First-principles data

Al2BPAs2 [P3m1], at p = 3 GPa by PBEsol → V/N 18.4 Å3/atom
VMnCoGa [P-43m] by r2SCAN → magnitude of the Ga quadrupole coupling constant 1.44 MHz, max. NQR freq. (Ga) 0.719 MHz
CsAl(NH2)4 [P4/n] by r2SCAN+rVV10 (remark: without LO-TO splitting) → highest optical phonon frequency at Γ 3560 cm^-1
Ti8Zn [I4/mmm], (001) surface, 5.9 Å film by r2SCAN → mean density of states in a window of roughly ±0.2 eV centred on EF 1.460 states/eV per atom